First-principles data

PtCeSi [No. 194] by r2SCAN+rVV10 => unit cell volume 122.0 Å³, number of formula units Z 2, volume per atom 20.34 Å³
LaAgZn2 [Fm-3m] by rSCAN => unit-cell volume 330.8 Å³, number of formula units Z 4, volume per atom 20.68 Å³